Calculated properties

Within PET-OMat-S (machine-learned potential), Ta3NbW2Mo2 (Pmm2) is found to have a VRH shear modulus G of 61.47 GPa, a Young's modulus E in the Hill approximation of 169.1 GPa, a Poisson's ratio from the Hill-averaged bulk and shear moduli of 0.376, a polycrystalline longitudinal sound velocity of 4.598 km/s, a transverse elastic wave velocity in the polycrystal of 2.051 km/s and a θD from the mean sound velocity of 268.1 K.
PbCrF4 (C2/m) was studied in SevenNet-0 (machine-learned potential), where its VRH shear modulus G equals 17.24 GPa, its Young's modulus E in the Hill approximation equals 44.92 GPa, its Poisson's ratio from the Hill-averaged bulk and shear moduli equals 0.303, its polycrystalline longitudinal sound velocity equals 3.297 km/s, its transverse elastic wave velocity in the polycrystal equals 1.752 km/s and its θD from the mean sound velocity equals 228.9 K.